Computed values

Q: What does r2SCAN give for the 99Ru Mössbauer spectrum of La4MgRu [F-43m]?
A: The Ru isomer shift relative to Ru metal is 0.18 mm/s, the Mössbauer quadrupole coupling of ruthenium is 0.51 mm/s, the electric field gradient V_zz at Ru is 6.60 ×10²¹ V/m² and the asymmetry parameter η of the Ru EFG tensor is 0.00.

Task: estimate the r2SCAN result for the 99Ru Mössbauer spectrum of Ta6Cr5Ru [Immm].
Answer: Ru isomer shift relative to Ru metal 0.15 mm/s, Mössbauer quadrupole coupling of ruthenium -0.03 mm/s, electric field gradient V_zz at Ru -0.41 ×10²¹ V/m² and asymmetry parameter η of the Ru EFG tensor 0.58

Q: What does r2SCAN give for the 99Ru Mössbauer spectrum of CdRuTeO6 [P-31c]?
A: The Ru isomer shift relative to Ru metal is -0.22 mm/s, the Mössbauer quadrupole coupling of ruthenium is 1.11 mm/s, the electric field gradient V_zz at Ru is 14.3 ×10²¹ V/m² and the asymmetry parameter η of the Ru EFG tensor is 0.03.

Q: What does r2SCAN give for the 99Ru Mössbauer spectrum of SrRhRuO6 [P312]?
A: The Ru isomer shift relative to Ru metal is 0.20 mm/s, the Mössbauer quadrupole coupling of ruthenium is 0.07 mm/s, the electric field gradient V_zz at Ru is 0.96 ×10²¹ V/m² and the asymmetry parameter η of the Ru EFG tensor is 0.00.